{"formula": "CdSnBr4", "sg": "C2/m", "xc": "r2SCAN+rVV10", "monolayer ionization energy [eV]": 6.41, "monolayer electron affinity [eV]": 3.54, "monolayer thickness excluding van der Waals radii [Å]": 3.31, "center-to-center distance between adjacent layers in the bulk [Å]": 6.29, "closest interlayer contact distance [Å]": 3.79}